First-principles data

1. Ru1 V5 in Cmmm, biaxially strained by -1.5% in the (100) plane: HSE06 hybrid DFT lowest zone-center optical phonon frequency (negative if imaginary) 205.5 cm-1